Computed values

hexagonal La₂O₃ in P3̄m1, trigonal, vacancy-zirconium pair (V_O–Zr_La)
functional: HSE
pairing energy (Zr_La• + V_O• → (Zr_La-V_O)••, energy released on pairing): 0.23 eV

ZnGaInO₄ in P2/m, monoclinic, vacancy-lithium pair (V_In–Li_Zn), an ordered alloy
functional: HSE
remark: Li_Zn–v_In(+1) can rearrange into a lower defect; the host may rearrange around Li_Zn–v_In(+1); a lower state of Li_Zn–v_In(+1) may be missing; Li_Zn–v_In can rearrange into a lower defect; the host may rearrange around v_In(0)
pairing energy (p-type limit, EF = Ev, energy released on pairing): 1.09 eV

hafnon (HfSiO₄), titanium-nitrogen pair (Ti_Hf–N_O)
functional: HSE
pairing energy (EF = Ev + Eg/2, energy released on pairing): 0.66 eV
pairing energy (n-type limit, EF = Ec, energy released on pairing): -1.11 eV
pairing energy (neutral defects, energy released on pairing): 0.28 eV

wurtzite BeO, hydrogen-fluorine pair (Hᵢ–F_O)
functional: PBE0
pairing energy (F_O• + Hᵢ• → (F_O-Hᵢ)••, energy released on pairing): -0.72 eV
pairing energy (F_O• + Hᵢ′ → (F_O-Hᵢ)×, energy released on pairing): 1.60 eV
pairing energy (F_O′ + Hᵢ′ → (F_O-Hᵢ)′′, energy released on pairing): 0.16 eV

beta-Ga2O3 in C2/m, Al on Ga's site next to F on O's site
functional: HSE
pairing energy (Al_Ga× + F_O• → (Al_Ga-F_O)•, energy released on pairing): 0.00 eV

4H-SiC, titanium-gallium pair (Ti_Si–Ga_Si)
functional: HSE
pairing energy (p-type limit, EF = Ev, energy released on pairing): 0.03 eV
pairing energy (EF = Ev + Eg/2, energy released on pairing): 0.07 eV
pairing energy (n-type limit, EF = Ec, energy released on pairing): -0.05 eV
pairing energy (neutral defects, energy released on pairing): 0.03 eV

wurtzite GaN, boron-arsenic pair (B_Ga–As_N)
functional: HSE
pairing energy (EF = Ev + Eg/2, energy released on pairing): 0.96 eV
pairing energy (n-type limit, EF = Ec, energy released on pairing): 0.96 eV
pairing energy (neutral defects, energy released on pairing): 0.96 eV

Ge-I, hydrogen-hydrogen pair (Hᵢ–Hᵢ)
functional: r²SCAN
pairing energy (Hᵢ′ + Hᵢ• → (Hᵢ-Hᵢ)×, energy released on pairing): 2.03 eV

wurtzite ZnO in P63mc, Al on Zn's site next to Cl on O's site
functional: HSE
pairing energy (Al_Zn• + Cl_O• → (Al_Zn-Cl_O)••, energy released on pairing): -0.90 eV

baddeleyite (ZrO₂), silicon-niobium pair (Si_Zr–Nb_Zr)
functional: HSE
remark: some electrons of Nb_Zr–Si_Zr(-2) may be the host's own
pairing energy (Nb_Zr′ + Si_Zr′ → (Nb_Zr-Si_Zr)′′, energy released on pairing): 0.01 eV

monoclinic HfO2 in P21/c, N on O's site next to Y on Hf's site
functional: HSE
remark: the host may rearrange around N_O–Y_Hf(+2); the host may rearrange around N_O(+3)
pairing energy (N_O••• + Y_Hf′ → (N_O-Y_Hf)••, energy released on pairing): 1.01 eV

θ-Al₂O₃, nitrogen-nitrogen pair (N_O–N_O)
functional: r²SCAN
pairing energy (N_O• + N_O•• → (N_O-N_O)•••, energy released on pairing): 3.01 eV
pairing energy (N_O• + N_O• → (N_O-N_O)••, energy released on pairing): 2.50 eV
pairing energy (N_O× + N_O× → (N_O-N_O)×, energy released on pairing): 1.72 eV
pairing energy (N_O′ + N_O′ → (N_O-N_O)′′, energy released on pairing): -0.59 eV

ZrHfO₄ in Pc, monoclinic, vacancy-silicon pair (V_Hf–Si_Hf), an ordered alloy
functional: r²SCAN
remark: the host may rearrange around Si_Hf–v_Hf(0); v_Hf(0) can rearrange into a lower defect; the host may rearrange around v_Hf(0); v_Hf can rearrange into a lower defect
pairing energy (Si_Hf× + V_Hf× → (Si_Hf-V_Hf)×, energy released on pairing): 1.31 eV

ZB InP, zinc-magnesium pair (Zn_In–Mg_In)
functional: r²SCAN
pairing energy (Mg_In′ + Zn_In′ → (Mg_In-Zn_In)′′, energy released on pairing): -0.30 eV

zinc-blende CdTe in F4̄3m, cubic, phosphorus-gallium pair (P_Te–Ga_Cd)
functional: HSE
pairing energy (EF = Ev + Eg/2, energy released on pairing): 0.61 eV
pairing energy (n-type limit, EF = Ec, energy released on pairing): 0.61 eV
pairing energy (neutral defects, energy released on pairing): 2.12 eV

MgO in Fm3̄m, cubic, hydrogen-boron pair (Hᵢ–B_Mg)
functional: PBE0
pairing energy (B_Mg• + Hᵢ• → (B_Mg-Hᵢ)••, energy released on pairing): 1.16 eV
pairing energy (B_Mg• + Hᵢ′ → (B_Mg-Hᵢ)×, energy released on pairing): 4.22 eV

zinc-blende SiGe, phosphorus-gallium pair (P_Si–Ga_Si), an ordered alloy
functional: HSE
remark: Ga_Si–P_Si(0) can rearrange into a lower defect; P_Si(+1) can rearrange into a lower defect
pairing energy (Ga_Si′ + P_Si• → (Ga_Si-P_Si)×, energy released on pairing): 0.30 eV

c-Si, carbon-zinc pair (Cᵢ–Zn_Si)
functional: r²SCAN
remark: Zn_Si–C_i(0) can rearrange into a lower defect; Zn_Si–C_i(0) has rearranged away from the named sites; the host may rearrange around Zn_Si–C_i(0); Zn_Si–C_i can rearrange into a lower defect
pairing energy (Zn_Si′ + Cᵢ• → (Zn_Si-Cᵢ)×, energy released on pairing): 2.39 eV

α-quartz SiO₂ in P3₂21, trigonal, copper-sulfur pair (Cuᵢ–S_O)
functional: HSE
remark: the host may rearrange around S_O–Cu_i(-1); the host may rearrange around Cu_i(-1)
pairing energy (n-type limit, EF = Ec, energy released on pairing): 0.62 eV

cubic Sc₂O₃, vacancy-fluorine pair (V_Sc–F_O)
functional: r²SCAN
remark: the host may rearrange around F_O–v_Sc(+2); the host may rearrange around v_Sc(+1)
pairing energy (F_O• + V_Sc• → (F_O-V_Sc)••, energy released on pairing): 0.56 eV

ZnTe in F-43m, N on Te's site next to a vacancy of Zn
functional: HSE
remark: N_Te–v_Zn can rearrange into a lower defect
pairing energy (N_Te′ + V_Zn× + h⁺ → (N_Te-V_Zn)×, energy released on pairing): 0.34 eV
pairing energy (N_Te′ + V_Zn× → (N_Te-V_Zn)′, energy released on pairing): 0.00 eV
pairing energy (N_Te′ + V_Zn′ → (N_Te-V_Zn)′′, energy released on pairing): -0.14 eV
pairing energy (N_Te′ + V_Zn′′ → (N_Te-V_Zn)′′′, energy released on pairing): -1.21 eV

molybdenite (MoS₂) in P6₃/mmc, hexagonal, nitrogen-carbon pair (N_S–C_S)
functional: HSE
pairing energy (p-type limit, EF = Ev, energy released on pairing): 0.60 eV
pairing energy (EF = Ev + Eg/2, energy released on pairing): 0.80 eV
pairing energy (neutral defects, energy released on pairing): 0.60 eV

cubic Y₂O₃, vacancy-hafnium pair (V_Y–Hf_Y)
functional: HSE
pairing energy (EF = Ev + Eg/2, energy released on pairing): 1.05 eV
pairing energy (n-type limit, EF = Ec, energy released on pairing): 0.37 eV
pairing energy (neutral defects, energy released on pairing): 3.66 eV

Si2N2O in Cmc21, O on N's site next to a vacancy of Si
functional: r²SCAN
remark: O_N–v_Si can rearrange into a lower defect; v_Si can rearrange into a lower defect
pairing energy (O_N• + V_Si× → (O_N-V_Si)•, energy released on pairing): 1.67 eV
pairing energy (O_N• + V_Si′ → (O_N-V_Si)×, energy released on pairing): 3.20 eV

anatase TiO₂, magnesium-magnesium pair (Mg_Ti–Mg_Ti)
functional: r²SCAN
pairing energy (Mg_Ti′′ + Mg_Ti′′ → (Mg_Ti-Mg_Ti)′′′′, energy released on pairing): -0.43 eV

wurtzite AlN in P6₃mc, hexagonal, nitrogen-silicon pair (Nᵢ–Si_Al)
functional: HSE
pairing energy (p-type limit, EF = Ev, energy released on pairing): -1.26 eV
pairing energy (EF = Ev + Eg/2, energy released on pairing): 1.24 eV
pairing energy (neutral defects, energy released on pairing): 4.13 eV

bixbyite In₂O₃ in Ia3̄, cubic, zinc-hafnium pair (Zn_In–Hf_In)
functional: PBE0
pairing energy (Hf_In• + Zn_In× → (Hf_In-Zn_In)•, energy released on pairing): 0.14 eV
pairing energy (Hf_In• + Zn_In′ → (Hf_In-Zn_In)×, energy released on pairing): 0.48 eV

α-quartz GeO₂, fluorine-aluminum pair (F_O–Al_Ge)
functional: r²SCAN
remark: Al_Ge–F_O(-2) is lower with its parts further apart
pairing energy (Al_Ge′ + F_O′ → (Al_Ge-F_O)′′, energy released on pairing): -0.89 eV

zinc-blende GaSb, hydrogen-vacancy pair (Hᵢ–V_Sb)
functional: r²SCAN
remark: v_Sb–H_i can rearrange into a lower defect; v_Sb can rearrange into a lower defect
pairing energy (V_Sb• + Hᵢ• → (V_Sb-Hᵢ)••, energy released on pairing): 1.37 eV

C in Fd-3m, Si on C's site next to Si on C's site
functional: r²SCAN
pairing energy (Si_C× + Si_C× → (Si_C-Si_C)×, energy released on pairing): -3.01 eV

beta-Si₃N₄ in P6₃/m, hexagonal, oxygen-germanium pair (O_N–Ge_Si)
functional: HSE
pairing energy (p-type limit, EF = Ev, energy released on pairing): 0.06 eV
pairing energy (EF = Ev + Eg/2, energy released on pairing): 0.06 eV